formula & space group & method & result & measured \\
\hline
B2 LiPd & - & r2SCAN & mass density 7.20 g/cm³; formation energy with respect to competing phases 19 meV per atom; Fermi-level density of states 0.26 per eV per atom & - \\
KMgBi & P4/nmm & r²SCAN+rVV10 & mass density 4.57 g/cm³; formation energy with respect to competing phases -156 meV per atom; cohesive energy E_c 2.38 eV per atom & - \\
LiFeP2O7 & P2_1, no. 4 & r²SCAN+U & mass density 3.05 g/cm³; formation energy with respect to competing phases -26 meV per atom & - \\
Ac2Te3Cl & P21/c & r²SCAN+D4 & mass density 7.38 g/cm³; formation energy with respect to competing phases 4 meV per atom & - \\
TiVCN & P3m1, no. 156 & PBEsol & mass density 5.566 g/cm³; average nearest-neighbour interatomic distance 2.091 Å; a-axis length 2.842 Å; c-axis length 5.324 Å; mean V-site bond distance (CN = 6) 2.078 Å & - \\
SrCaAg2I6 & R-3 & r2SCAN & mass density 4.48 g/cm³; formation energy with respect to competing phases 48 meV per atom; cohesive energy E_c 2.94 eV per atom & - \\
manganese iron oxide MnFeO3 & C2, no. 5 & r²SCAN+U & mass density 5.19 g/cm³; formation energy with respect to competing phases 45 meV per atom & MnFeO3 (bixbyite, Ia-3): density = 4.945 g/cm³ \\
MnBrCl2 & C2/m, no. 12 & r²SCAN+U+rVV10 & mass density 3.42 g/cm³; formation energy with respect to competing phases 99 meV per atom & - \\
manganese chloride Mn2Cl5 & P2_1, no. 4 & r²SCAN+U+rVV10 & mass density 2.99 g/cm³; formation energy with respect to competing phases 25 meV per atom & - \\
radium magnesium chloride Ra2MgCl6 & Fm-3m, no. 225 & r²SCAN+rVV10 & mass density 4.89 g/cm³; formation energy with respect to competing phases 5 meV per atom; cohesive energy E_c 4.17 eV per atom & - \\
intermetallic PtBi2 & P-3m1, no. 164 & r²SCAN+rVV10 & mass density 12.80 g/cm³; formation energy with respect to competing phases 60 meV per atom; cohesive energy E_c 3.95 eV per atom; Fermi-level density of states 0.59 per eV per atom & PtBi2 (pyrite, Pa-3): density = 13.526 g/cm³ (298 K) \\
KOH & Cmc2_1, no. 36 & r2SCAN & mass density 2.29 g/cm³; formation energy with respect to competing phases -184 meV per atom; cohesive energy E_c 3.45 eV per atom & KOH (P21/m): cohesive energy = 980.82 kJ/mol, or 3.3885 eV per atom (enthalpy of atomisation at 298.15 K); KOH (α, P21/m): density = 2.12 g/cm³ (298 K) \\
HfNBr & Pmmn & r²SCAN+D4 & mass density 7.05 g/cm³; formation energy with respect to competing phases 11 meV per atom & - \\
orthorhombic Sr2Ge & Pnma, no. 62 & PBE & mass density 4.01 g/cm³; formation energy with respect to competing phases -43 meV per atom; cohesive energy E_c 2.86 eV per atom & - \\
lutetium yttrium hydride LuY2H4 & R-3m, no. 166 & r2SCAN & mass density 5.85 g/cm³; formation energy with respect to competing phases 27 meV per atom; cohesive energy E_c 3.79 eV per atom; Fermi-level density of states 0.36 per eV per atom & - \\
Ti3TaC4 & C2/m & r2SCAN & mass density 7.44 g/cm³; formation energy with respect to competing phases 2 meV per atom; cohesive energy E_c 7.52 eV per atom; Fermi-level density of states 0.22 per eV per atom & - \\
L21 ScCo2Ge & - & r2SCAN & mass density 7.43 g/cm³; cohesive energy E_c 4.75 eV per atom; Fermi-level density of states 0.23 per eV per atom & - \\
intermetallic Au4In3Sn5 & P-43m, no. 215 & r2SCAN & mass density 9.67 g/cm³; formation energy with respect to competing phases 24 meV per atom; cohesive energy E_c 3.25 eV per atom; Fermi-level density of states 0.34 per eV per atom & - \\
PtP2S7 & C2, no. 5 & rev-vdW-DF2 & mass density 3.22 g/cm³ & - \\
intermetallic Sc3In3Sn4 & Cmmm, no. 65 & r2SCAN & mass density 6.79 g/cm³; formation energy with respect to competing phases 41 meV per atom; cohesive energy E_c 3.63 eV per atom; Fermi-level density of states 0.50 per eV per atom & - \\
intermetallic PdAuSn3Bi3 & R3m, no. 160 & r2SCAN & mass density 9.64 g/cm³; formation energy with respect to competing phases 64 meV per atom; cohesive energy E_c 3.12 eV per atom; Fermi-level density of states 0.41 per eV per atom & - \\
gadolinium platinum silicide GdPt2Si2 & P4/nmm, no. 129 & r2SCAN & mass density 11.57 g/cm³; formation energy with respect to competing phases -77 meV per atom; cohesive energy E_c 6.10 eV per atom; Fermi-level density of states 0.44 per eV per atom & - \\
AuCu2 & Fd-3m & PBEsol & mass density 13.56 g/cm³; average nearest-neighbour interatomic distance 2.551 Å; a-axis length 6.822 Å; mean Au-site bond distance (CN = 16) 2.860 Å & - \\
KScTe2 & P3m1 & r²SCAN+rVV10 & mass density 4.00 g/cm³; formation energy with respect to competing phases 121 meV per atom; cohesive energy E_c 3.90 eV per atom & - \\